NaSn2Cl5 in Pnnm | r2SCAN+rVV10 | me* along c 0.91 m_0 | effective electron mass in the b direction 1.2 m_0 | effective electron mass in the a direction 3.6 m_0
Na2CeAs2 in P-3m1 | r2SCAN+rVV10 | ab-plane effective electron mass 42 m_0
AgBiMoO5 in C2/c | r2SCAN | effective electron mass in the b direction 0.78 m_0 | conduction-band effective mass at 5° from [10−1] 0.91 m_0 | conduction-band effective mass at 6° from [101] 1.5 m_0
K2SrCd2Se4 in C2/m | r2SCAN+rVV10 | effective electron mass in the b direction 0.22 m_0 | me* (17° from [100]) 0.26 m_0 | electron m* at 17° relative to the a–b plane normal 0.29 m_0
K2TbYSe4 in P2/m | r2SCAN+rVV10 | effective electron mass in the b direction 0.47 m_0 | me* (2° from [100]) 0.48 m_0 | electron m* at 2° relative to the a–b plane normal 0.73 m_0
Cs3TcF7 in P4/mbm | r2SCAN | me* along c 30 m_0
SrY2TiN4 in Cmcm | r2SCAN | me* along c 0.44 m_0 | effective electron mass in the b direction 0.44 m_0 | effective electron mass in the a direction 0.57 m_0
PbZn(SO4)2 in R-3 | r2SCAN | ab-plane effective electron mass 0.86 m_0 | me* along c 1.3 m_0